Simulation summary

Within DFT (PBEsol), GeSiO<sub>4</sub> (C222<sub>1</sub>) is found to have a volume of the unit cell (24 atoms) of 350.0 Å³ and a volume per atom of 14.58 Å³.